Compound	Space group	Method	Result
IrHf	P4/mmm, tetragonal	r²SCAN	conventional cell volume (2 atoms) 34.53 Å³
Ca2Si5N8	Cc, monoclinic	HSE	conventional cell volume 719.4 Å³; number of formula units Z 4
Au2Ir5Ni2	P-3m1, trigonal	r²SCAN	conventional cell volume (Z = 1) 128.2 Å³
CdNa4P2	Pmn21, orthorhombic	r2SCAN+rVV10	conventional cell volume 340.3 Å³; number of atoms in the cell 14
Mo2ZrHfC4	C2/m, monoclinic	PET-MAD-S 1.6 (machine-learned potential)	conventional cell volume (16 atoms) 183.0 Å³
Hf3Se5Te	R3, rhombohedral	PET-OMat-S+D3(BJ) (machine-learned potential)	conventional cell volume (hexagonal axes, 27 atoms) 679.2 Å³
TaW5As6	Amm2	r²SCAN	conventional cell volume (Z = 2) 385.5 Å³; volume per atom 16.06 Å³
ordered Hg0.4Zn0.6S	R3m, rhombohedral	r²SCAN	conventional cell volume (hexagonal axes) 660.1 Å³; number of atoms in the cell 30